{"formula": "C54-TiSi₂(111)//Si(001) interface, Al on Si site", "case": "1.12×10¹⁴ cm⁻²", "xc": "HSE", "remark": "an idealized interface; the same calculation in r2SCAN failed its lab check", "Schottky barrier height for electrons [eV]": 0.52, "barrier height for hole injection from the contact [eV]": 0.63}
{"formula": "ZnFeSnF₆", "sg": "C2", "xc": "HSE", "calculated smallest valence-to-conduction band separation at the same k-point [eV]": 3.52, "calculated Eg (with SOC) [eV]": 3.36}
{"formula": "BiCuPtSe3", "sg": "P212121", "xc": "r²SCAN", "average Bader volume of Bi [Å3]": 25.1, "average Bader volume of Cu [Å3]": 14.6, "average Bader volume of Pt [Å3]": 21.7, "average Bader volume of Se [Å3]": 25.2}
{"formula": "ordered LaYTe₀.₅Se₁.₅At₂", "sg": "Cm", "xc": "r2SCAN+D3(BJ)", "crystallographic density Dx [g/cm^3]": 6.032, "mean nearest-neighbour distance [Å]": 3.042, "cell parameter a [Å]": 22.91, "b [Å]": 4.781, "unit-cell edge length c [Å]": 8.410, "angle between the a and c axes of the conventional cell [°]": 97.21}
{"formula": "DyTlPo₂", "sg": "R3̄m", "xc": "r2SCAN+rVV10", "remark": "4f levels left out", "calculated band gap [eV]": 0.59}
{"formula": "HoCo2Ge2", "sg": "I4/mmm", "case": "(001) surface, ending in half a plane of Ho over Ge", "xc": "r²SCAN", "Δz of surface Ho (positive away from the slab center) [Å]": -0.47}
{"formula": "La2Ni3Rh", "sg": "R-3m", "xc": "r²SCAN", "remark": "metallic, and in good metals electrons carry most of the heat", "ratio of bulk to shear moduli (K/G)": 4.01, "longitudinal wave velocity [km s⁻¹]": 4.16, "shear sound velocity [km s⁻¹]": 1.80, "average speed of sound [km s⁻¹]": 2.03, "Debye temperature TD [K]": 236, "amorphous limit of the lattice thermal conductivity [W/(m K)]": 0.66}
{"formula": "ZnInAsSe", "sg": "R3m", "xc": "r2SCAN+rVV10", "bulk modulus [GPa]": 61}
{"formula": "film of hexagonal NbAu₂(101̄0) on rhombohedral Ga₃PO₇(112̄0)", "xc": "r2SCAN+rVV10", "remark": "this method failed a lab check: work of separation", "work of separation W_sep [J/m²]": 3.42}
{"formula": "FrKCl₂", "sg": "R3̄m", "case": "(112̄0) surface, 4.7 Å thick film", "xc": "HSE", "surface IP [eV]": 6.71}
{"formula": "BaCu2HfSe4", "sg": "I222", "xc": "r²SCAN", "E_f [eV/atom]": -1.17}
{"formula": "Y₂CuGa₃", "sg": "Pmm2", "xc": "r²SCAN", "orbital-resolved DOS at EF for Y 4d (eV⁻¹ per Y atom)": 0.89, "orbital-resolved DOS at EF for Cu 3d (eV⁻¹ per Cu atom)": 0.13, "orbital-resolved DOS at EF for Ga 4s (eV⁻¹ per Ga atom)": 0.015, "orbital-resolved DOS at EF for Ga 4p (eV⁻¹ per Ga atom)": 0.30}
{"formula": "Rb2Ca2US6", "sg": "C2/m", "xc": "r2SCAN+rVV10", "E_f [eV/atom]": -1.83}
{"formula": "V₂P₂O₇", "sg": "C2/m", "xc": "r2SCAN+U", "energy separation to the next valence band of the same spin [eV]": 0.00}
{"formula": "CsYInSe₃", "sg": "P2₁/m", "xc": "r2SCAN+rVV10", "average Bader volume of Cs [Å3]": 38.1, "average Bader volume of Y [Å3]": 15.1, "average Bader volume of In [Å3]": 23.7, "average Bader volume of Se [Å3]": 38.7}
{"formula": "BiNbO4", "sg": "C2/c", "xc": "r²SCAN", "remark": "has imaginary modes", "wavenumber of the most imaginary phonon mode [cm⁻¹]": -173, "max. phonon frequency [cm⁻¹]": 870}